DFT results

Calculations on Sc3Ag2Al2 (Cmmm, No. 65) with r2SCAN yield a ΔE_hull of 99 meV atom⁻¹, a cohesive energy E_c of 3.87 eV per atom, a N(E_F) of 0.77 per eV per atom, a bare electronic specific heat coefficient γ of 12.74 mJ/(mol K²) and a mass per unit volume of 4.96 g/cm3.
Calculations on Ca2Co2RhIr2B4 (Fmmm, No. 69) with r2SCAN yield a ΔE_hull of 56 meV atom⁻¹, a cohesive energy E_c of 5.81 eV per atom, a N(E_F) of 0.41 per eV per atom, a bare electronic specific heat coefficient γ of 10.6 mJ/(mol K²), a mass per unit volume of 8.43 g/cm3 and a SOC-corrected formation energy of -0.528 eV per atom.
With r2SCAN, we obtain for SrCaPt2 (P-6m2) a ΔE_hull of 24 meV atom⁻¹, a cohesive energy E_c of 4.73 eV per atom, a N(E_F) of 0.31 per eV per atom, a bare electronic specific heat coefficient γ of 2.92 mJ/(mol K²), a mass per unit volume of 8.32 g/cm3 and a SOC-corrected formation energy of -0.861 eV per atom.
Calculations on BaMg2ZnSi (I4mm) with r2SCAN yield a ΔE_hull of 32 meV atom⁻¹, a cohesive energy E_c of 2.62 eV per atom, a N(E_F) of 0.37 per eV per atom, a bare electronic specific heat coefficient γ of 4.35 mJ/(mol K²) and a mass per unit volume of 3.73 g/cm3.
Calculations on Ni5Pt6 (P2/m, No. 10) with r2SCAN yield a ΔE_hull of 82 meV atom⁻¹, a cohesive energy E_c of 5.26 eV per atom, a N(E_F) of 0.89 per eV per atom, a bare electronic specific heat coefficient γ of 23.0 mJ/(mol K²), a mass per unit volume of 15.82 g/cm3 and a SOC-corrected formation energy of -0.036 eV per atom.
Calculations on Ca3Pd2Ga2 (Pbcm, No. 57) with r2SCAN yield a ΔE_hull of 0.0 meV atom⁻¹, a cohesive energy E_c of 3.62 eV per atom, a N(E_F) of 0.41 per eV per atom, a bare electronic specific heat coefficient γ of 6.79 mJ/(mol K²) and a mass per unit volume of 4.97 g/cm3.
With r2SCAN, we obtain for Ti6C4As (Cmcm, No. 63) a ΔE_hull of 0.0 meV atom⁻¹, a cohesive energy E_c of 6.61 eV per atom, a N(E_F) of 0.22 per eV per atom, a bare electronic specific heat coefficient γ of 5.6 mJ/(mol K²) and a mass per unit volume of 5.21 g/cm3.
With r2SCAN, we obtain for Co5Ni (Amm2) a ΔE_hull of 25 meV atom⁻¹, a cohesive energy E_c of 4.70 eV per atom, a N(E_F) of 0.77 per eV per atom, a bare electronic specific heat coefficient γ of 10.98 mJ/(mol K²) and a mass per unit volume of 9.22 g/cm3.
With r2SCAN+rVV10, we obtain for La3InSe2 (Immm, No. 71) a ΔE_hull of 51 meV atom⁻¹, a cohesive energy E_c of 5.14 eV per atom, a N(E_F) of 0.29 per eV per atom, a bare electronic specific heat coefficient γ of 4.20 mJ/(mol K²) and a mass per unit volume of 6.26 g/cm3.
With r2SCAN, we obtain for Rb3Pa2O5F2 (I4/mmm, No. 139) a ΔE_hull of 45 meV atom⁻¹, a cohesive energy E_c of 5.85 eV per atom, a N(E_F) of 0.88 per eV per atom, a bare electronic specific heat coefficient γ of 25.0 mJ/(mol K²), a mass per unit volume of 6.11 g/cm3 and a SOC-corrected formation energy of -3.279 eV per atom.
Calculations on V2MnIr (F-43m, No. 216) with r2SCAN yield a ΔE_hull of 0.0 meV atom⁻¹, a cohesive energy E_c of 5.42 eV per atom, a N(E_F) of 0.10 per eV per atom, a bare electronic specific heat coefficient γ of 0.88 mJ/(mol K²), a mass per unit volume of 10.62 g/cm3 and a SOC-corrected formation energy of -0.500 eV per atom.
Calculations on Sr2Au2BiAs (P-6m2, No. 187) with r2SCAN+rVV10 yield a ΔE_hull of 42 meV atom⁻¹, a cohesive energy E_c of 3.75 eV per atom, a N(E_F) of 0.05 per eV per atom, a bare electronic specific heat coefficient γ of 0.72 mJ/(mol K²), a mass per unit volume of 8.76 g/cm3 and a SOC-corrected formation energy of -0.888 eV per atom.
Calculations on CaLa2MgCo (P4/mmm, No. 123) with r2SCAN yield a ΔE_hull of 88 meV atom⁻¹, a cohesive energy E_c of 3.27 eV per atom, a N(E_F) of 0.75 per eV per atom, a bare electronic specific heat coefficient γ of 8.80 mJ/(mol K²) and a mass per unit volume of 4.39 g/cm3.
With r2SCAN, we obtain for CaGa3Al (I4mm, No. 107) a ΔE_hull of 41 meV atom⁻¹, a cohesive energy E_c of 3.21 eV per atom, a N(E_F) of 0.16 per eV per atom, a bare electronic specific heat coefficient γ of 1.90 mJ/(mol K²) and a mass per unit volume of 4.54 g/cm3.
With r2SCAN, we obtain for Ba2Pt2In3Sn (Cm, No. 8) a ΔE_hull of 14 meV atom⁻¹, a cohesive energy E_c of 4.02 eV per atom, a N(E_F) of 0.51 per eV per atom, a bare electronic specific heat coefficient γ of 9.60 mJ/(mol K²), a mass per unit volume of 8.57 g/cm3 and a SOC-corrected formation energy of -0.771 eV per atom.
With r2SCAN, we obtain for TiTaCo (Fmmm, No. 69) a ΔE_hull of 109 meV atom⁻¹, a cohesive energy E_c of 5.95 eV per atom, a N(E_F) of 0.88 per eV per atom, a bare electronic specific heat coefficient γ of 6.21 mJ/(mol K²), a mass per unit volume of 10.65 g/cm3 and a SOC-corrected formation energy of -0.171 eV per atom.
Calculations on Ti4AgC3 (P63/mmc) with r2SCAN yield a ΔE_hull of 47 meV atom⁻¹, a cohesive energy E_c of 6.34 eV per atom, a N(E_F) of 0.44 per eV per atom, a bare electronic specific heat coefficient γ of 8.32 mJ/(mol K²) and a mass per unit volume of 5.71 g/cm3.
Calculations on MnCrTe4 (P2/m, No. 10) with r2SCAN+rVV10 yield a ΔE_hull of 0.0 meV atom⁻¹, a cohesive energy E_c of 3.28 eV per atom, a N(E_F) of 0.32 per eV per atom, a bare electronic specific heat coefficient γ of 4.50 mJ/(mol K²), a mass per unit volume of 6.50 g/cm3 and a SOC-corrected formation energy of -0.408 eV per atom.
With r2SCAN, we obtain for Ba2Au2Sn (Immm, No. 71) a ΔE_hull of 29 meV atom⁻¹, a cohesive energy E_c of 3.64 eV per atom, a N(E_F) of 0.28 per eV per atom, a bare electronic specific heat coefficient γ of 3.30 mJ/(mol K²), a mass per unit volume of 8.57 g/cm3 and a SOC-corrected formation energy of -0.792 eV per atom.
Calculations on SrLa3Ir (Imma, No. 74) with r2SCAN yield a ΔE_hull of 69 meV atom⁻¹, a cohesive energy E_c of 4.50 eV per atom, a N(E_F) of 1.12 per eV per atom, a bare electronic specific heat coefficient γ of 13.25 mJ/(mol K²), a mass per unit volume of 6.04 g/cm3 and a SOC-corrected formation energy of -0.346 eV per atom.
Calculations on CuGeTe4 (C2/m, No. 12) with r2SCAN+rVV10 yield a ΔE_hull of 98 meV atom⁻¹, a cohesive energy E_c of 3.00 eV per atom, a N(E_F) of 0.55 per eV per atom, a bare electronic specific heat coefficient γ of 7.74 mJ/(mol K²), a mass per unit volume of 7.12 g/cm3 and a SOC-corrected formation energy of 0.029 eV per atom.
Calculations on Pu3Br3F5 (P-62m, No. 189) with r2SCAN+U yield a ΔE_hull of 89 meV atom⁻¹, a N(E_F) of 0.89 per eV per atom, a bare electronic specific heat coefficient γ of 23.0 mJ/(mol K²), a mass per unit volume of 6.49 g/cm3 and a N(E_F) with SOC of 0.88 per eV per atom.
With r2SCAN, we obtain for YPd2Zn9 (I41/amd) a ΔE_hull of 18 meV atom⁻¹, a cohesive energy E_c of 2.52 eV per atom, a N(E_F) of 0.44 per eV per atom, a bare electronic specific heat coefficient γ of 12.4 mJ/(mol K²) and a mass per unit volume of 7.96 g/cm3.
With r2SCAN, we obtain for La3Mg3Au2In (P-62m, No. 189) a ΔE_hull of 39 meV atom⁻¹, a cohesive energy E_c of 3.52 eV per atom, a N(E_F) of 0.81 per eV per atom, a bare electronic specific heat coefficient γ of 17.10 mJ/(mol K²), a mass per unit volume of 7.05 g/cm3 and a SOC-corrected formation energy of -0.633 eV per atom.